[PET-MAD-S 1.6 (machine-learned potential)] Pt₃Ag₂ (C2/m): unit cell volume (Z = 2) = 159.6 Å³
[vdW-DF3-opt1] Li2ClI (I-42d): unit cell volume = 405.4 Å³, number of formula units Z = 4